SrMnRhAs2 in I-4m2
functional: DFT-r2SCAN
remark: metallic, and in good metals electrons carry most of the heat
bulk over shear modulus: 2.30
longitudinal sound speed: 4.10 km/s
transverse sound speed: 2.15 km/s
mean sound speed: 2.40 km/s
Debye temperature: 263 K
minimum lattice thermal conductivity: 0.63 W/(m K)

GaAlSb2 in R3m, Sb-on-Al antisite, in the growth limit that most favours this defect
functional: r²SCAN+rVV10 with HSE06 band edges
formation energy with Fermi level at valence band top (charge +2): 0.56 eV
formation energy with Fermi level at valence band top (charge +1): 1.02 eV
formation energy with Fermi level at valence band top (charge 0): 1.89 eV
formation energy with Fermi level at valence band top (charge -1): 3.18 eV
formation energy with Fermi level at valence band top (charge -2): 4.44 eV

Mg2GaSbN4 in Pmn2_1
functional: DFT-r2SCAN
rms displacement at 298 K (Sb, a): 0.057 Å
rms displacement at 298 K (Sb, b): 0.057 Å
rms displacement at 298 K (Sb, c): 0.059 Å
rms displacement at 298 K (N, a): 0.070 Å
rms displacement at 298 K (N, b): 0.068 Å
rms displacement at 298 K (N, c): 0.071 Å

Rb3Y3PuTe8 in R-3m
functional: r²SCAN+rVV10
field gradient Vzz (Rb): -3.33 ×10²¹ V/m²
field gradient's asymmetry (Rb): 0.41
quadrupole coupling size (Rb): 10.8 MHz
highest NQR line (Rb): 5.53 MHz
field gradient Vzz (Y): -0.40 ×10²¹ V/m²
field gradient's asymmetry (Y): 0.56

In2AlSb3 in I-4m2
functional: r²SCAN+rVV10
mean Bader charge (In): 0.53 e
mean Bader charge (Al): 1.77 e
mean Bader charge (Sb): -0.94 e

MnFeCo2Ni in Fmm2
functional: DFT-PBEsol
volume: 10.6 Å³ per atom

tetragonal barium lead oxide in I4/mcm, (100) in-plane biaxial strain of -1%
functional: optPBE-vdW
remark: doubtful: the gap is so narrow that the bands may be crossed or inverted
calculated band gap: 0.04 eV

Cs5Sb2Br12 in C2/m
functional: r²SCAN+rVV10
magnetisation: 0.012 T
spin polarisation at Fermi level: -32 %

BaAsSe3 in P2_1/c
functional: r²SCAN+rVV10
shear modulus: 11.5 GPa
Young's modulus: 30.4 GPa
Poisson ratio: 0.32
density: 4.96 g/cm³
hydrostatic bulk modulus: 27.4 GPa
universal anisotropy index: 1.4

orthorhombic Bi2Se3 in Pnma, Zr on Bi's site, site 4c at 0.01 0.25 0.17
functional: DFT-HSE06
transition level above valence band (+2/+1): 0.16 eV
transition level below conduction band (+2/+1): 1.37 eV
transition level above valence band (+1/0): 1.53 eV
transition level below conduction band (+1/0): 0.00 eV

RbThS2F in P2_1/m
functional: r²SCAN+rVV10
calculated least direct gap with spin-orbit coupling: 3.39 eV

NaP3H2 in Cc
functional: DFT-HSE06
calculated least direct gap: 3.01 eV

RbTlPdF3Br in Pm, +2% biaxial strain in the (001) plane
functional: DFT-PBEsol
mean electronic relative permittivity: 3.333
long-wavelength refractive index (mean over directions): 1.826

ZnCdP4 in Pc, +4.5% shear strain between [010] and [001]
functional: DFT-r2SCAN
remark: without LO-TO splitting
highest zone-center phonon frequency: 470 cm⁻¹

Hf4GaAsN2 in P-6m2
functional: DFT-r2SCAN
plasma frequency: 3.60 eV
rms Fermi velocity: 4.82 ×10⁵ m/s
resistivity times mean free path: 19.3 ×10⁻¹⁶ Ω m²
lowest plasma frequency: 2.47 eV
highest plasma frequency: 4.04 eV
resistivity times mean free path along best axis: 15.6 ×10⁻¹⁶ Ω m²

GaAl2Te3 in C2/m
functional: r²SCAN+rVV10 and r²SCAN
hole Frohlich coupling: 0.453
hole polaron binding: 13 meV
hole polaron mass: 0.54 m_e
mean longitudinal polar phonon: 29 meV

InAl3P2SbAs in Amm2, P = 1.5 GPa
functional: PET-MAD-S 1.6 (machine-learned potential)
lowest optical phonon at the zone centre (negative if imaginary): 38.25 cm⁻¹

BeC2 (beryllium dicarbide) in P4_2/mnm
functional: DFT-HSE06
calculated smallest direct gap: 2.983 eV

Hg2GeSiP4 in I-4, C replacing P, 1/20 substitution
functional: DFT-r2SCAN
substitution energy: 2.62 eV

CsTe4 in P2_1/c
functional: HSEsol
volume: 39.8 Å³ per atom

LaPtGa2 in Cmcm
functional: DFT-r2SCAN
lattice constant a: 4.404 Å
lattice constant b: 17.95 Å
lattice constant c: 4.306 Å
density: 9.239 g/cm³
mean distance to the nearest neighbour: 2.709 Å

L12 CrPt3 in Pm-3m, +1.5% biaxial strain in the (001) plane
functional: LAK
density of states within about 0.2 eV of the Fermi level: 1.318 states/eV per atom
mean Fermi velocity: 2.926 10⁵ m/s
spin polarisation near the Fermi level: 48.53 %
largest spin moment on one atom: 3.283 μB
energy relative to the unstrained cell: 4.277 meV/atom
mean in-plane stress, positive in tension: 2.957 GPa
observed: unstrained CrPt3 (Pm-3m): ordered moment 2.22 μB (for Cr, 300 K, ordered alloy)

SrRhZn3 in C2/m
functional: DFT-r2SCAN
states at the Fermi level per eV per atom of its element (Sr 4d): 0.46
states at the Fermi level per eV per atom of its element (Rh 4d): 0.49
states at the Fermi level per eV per atom of its element (Zn 3d): 0.010

Sc2GaAl in Pmma
functional: SevenNet-0 (machine-learned potential)
remark: doubtful: it relaxed to a cell whose proportions differ from the given one's by over 8%
lowest optical phonon at the zone centre (negative if imaginary): -27.32 cm⁻¹